| formula | symmetry | case | theory | remark | result |
|---|---|---|---|---|---|
| intermetallic Tl<sub>8</sub>Bi | No. 139 | - | r2SCAN | - | mean Bader effective charge Q<sub>B</sub> of Tl 0.03 e; mean Bader effective charge Q<sub>B</sub> of Bi -0.27 e |
| intermetallic Sr<sub>3</sub>AuGa | No. 12 | - | r2SCAN | - | bare plasma frequency ω<sub>pl</sub> 2.27 eV; rms Fermi velocity ⟨v_F²⟩^(1/2) 3.17 ×10⁵ m/s; interconnect figure of merit ρλ 33.6 ×10⁻¹⁶ Ω m²; ω<sub>p</sub>,min 2.19 eV; ω<sub>p</sub>,max 2.36 eV; ρλ along the most favorable axis 30.6 ×10⁻¹⁶ Ω m² |
| YNbS4 | P2/c | - | optB88-vdW | - | calculated direct band gap 0.998 eV |
| In<sub>4</sub>GeSb<sub>2</sub>S | No. 121 | - | r2SCAN | - | minimum optical phonon frequency ω<sub>min</sub> at the Γ point (imaginary modes negative) 43.91 cm-1 |
| silver zinc chloride (AgZnCl<sub>3</sub>) | No. 15 | - | r2SCAN+rVV10 | - | V/N 23 Å3/atom |
| rhodium manganese nickel selenide (RhMnNi<sub>2</sub>Se<sub>8</sub>) | No. 12 | - | SOGGA11 | not the ground state; doubtful: it includes the strain energy of another functional's geometry | heat of formation -0.2 eV/atom |
| GaBiO4 | Cmmm | (100) surface, 9.9 Å film | r2SCAN | - | work function φ 7.2 eV |
| intermetallic Y<sub>6</sub>AgIn<sub>5</sub> | No. 65 | -0.8% uniaxial strain along [001] | PBEsol | - | DOS near E<sub>F</sub> (about ±0.4 eV) 0.660 states/eV per atom |